DFT results

[r2SCAN+rVV10] RbTl2Sn2I7 [Imm2]: electrons per atom (filled shells, Rb 4p) = 6.0, band centre from the valence band top (filled shells, Rb 4p) = -11.22 eV, electrons per atom (filled shells, Tl 6s) = 1.9, band centre from the valence band top (filled shells, Tl 6s) = -4.86 eV, electrons per atom (filled shells, Tl 6p) = 1.0, electrons per atom (filled shells, Sn 5s) = 1.9
[r2SCAN+U] NiZrTeO6 [P-31c]: electrons per atom (filled shells, Te 5p) = 1.2, band centre from the valence band top (filled shells, Te 5p) = -5.48 eV, electrons per atom (filled shells, O 2p) = 5.0, band centre from the valence band top (filled shells, O 2p) = -2.46 eV
[r2SCAN] Mo2N [Pmm2]: electrons per atom (filled shells, Mo 4d) = 4.8, band centre from the Fermi level (filled shells, Mo 4d) = -3.13 eV, electrons per atom (filled shells, N 2p) = 4.0, band centre from the Fermi level (filled shells, N 2p) = -6.31 eV
[r2SCAN] Y3Co2Ga4 [C2/m]: electrons per atom (filled shells, Ga 4p) = 2.4, band centre from the Fermi level (filled shells, Ga 4p) = -2.22 eV
[r2SCAN] RbAg2HfF8 [C2/m]: electrons per atom (filled shells, F 2p) = 5.6, band centre from the valence band top (filled shells, F 2p) = -3.87 eV
[r2SCAN] Sc4Sb2AsTe [P2/m]: electrons per atom (filled shells, As 4s) = 1.6, band centre from the Fermi level (filled shells, As 4s) = -11.32 eV, electrons per atom (filled shells, As 4p) = 4.2, band centre from the Fermi level (filled shells, As 4p) = -3.17 eV, electrons per atom (filled shells, Te 5s) = 1.7, band centre from the Fermi level (filled shells, Te 5s) = -12.76 eV
[r2SCAN+U] YZn3Mn4O12 [Im-3]: electrons per atom (filled shells, O 2p) = 5.1, band centre from the Fermi level (filled shells, O 2p) = -4.15 eV
[r2SCAN] La2Ni3Si2 [C2/m]: electrons per atom (filled shells, Si 3p) = 3.0, band centre from the Fermi level (filled shells, Si 3p) = -3.29 eV
[r2SCAN] WPd12In3 [P4/mmm]: electrons per atom (filled shells, W 5d) = 4.6, band centre from the Fermi level (filled shells, W 5d) = -3.63 eV, electrons per atom (filled shells, Pd 4d) = 9.3, band centre from the Fermi level (filled shells, Pd 4d) = -2.87 eV, electrons per atom (filled shells, In 5s) = 1.1, band centre from the Fermi level (filled shells, In 5s) = -5.92 eV
[r2SCAN] Li10B14O25Br2 [F23]: electrons per atom (filled shells, B 2p) = 1.1, band centre from the valence band top (filled shells, B 2p) = -5.05 eV, electrons per atom (filled shells, O 2p) = 5.0, band centre from the valence band top (filled shells, O 2p) = -2.85 eV, electrons per atom (filled shells, Br 4p) = 5.7, band centre from the valence band top (filled shells, Br 4p) = -0.83 eV
[r2SCAN] Li5AlS4 [Pmmn]: electrons per atom (filled shells, Al 3p) = 1.7, electrons per atom (filled shells, S 3p) = 5.2, band centre from the valence band top (filled shells, S 3p) = -1.31 eV
[r2SCAN] gadolinium digermanate (Gd2Ge2O7) [P1]: electrons per atom (filled shells, Gd 5d) = 1.1, band centre from the valence band top (filled shells, Gd 5d) = -2.62 eV, electrons per atom (filled shells, Gd 4f) = 7.1, band centre from the valence band top (filled shells, Gd 4f) = -2.32 eV, electrons per atom (filled shells, Ge 4s) = 0.6, band centre from the valence band top (filled shells, Ge 4s) = -6.73 eV
[r2SCAN] Zn3Al5 [P-1]: electrons per atom (filled shells, Zn 3d) = 9.9, band centre from the Fermi level (filled shells, Zn 3d) = -8.03 eV, electrons per atom (filled shells, Al 3p) = 2.5, band centre from the Fermi level (filled shells, Al 3p) = -4.35 eV
[r2SCAN+rVV10] CsRuH2Cl8 [C2/m]: electrons per atom (filled shells, Cl 3p) = 5.3, band centre from the valence band top (filled shells, Cl 3p) = -1.85 eV
[r2SCAN+rVV10] C14H15N5O [P-1]: electrons per atom (filled shells, C 2p) = 2.6, band centre from the valence band top (filled shells, C 2p) = -5.98 eV, electrons per atom (filled shells, H 1s) = 0.7, band centre from the valence band top (filled shells, H 1s) = -6.63 eV, electrons per atom (filled shells, O 2p) = 4.7, band centre from the valence band top (filled shells, O 2p) = -4.07 eV
[r2SCAN] Yb2Zn3Ge3 [C2/m]: electrons per atom (filled shells, Yb 5d) = 2.1, band centre from the Fermi level (filled shells, Yb 5d) = -4.04 eV, electrons per atom (filled shells, Yb 4f) = 13.7, band centre from the Fermi level (filled shells, Yb 4f) = -0.29 eV, electrons per atom (filled shells, Zn 3d) = 9.9, band centre from the Fermi level (filled shells, Zn 3d) = -7.72 eV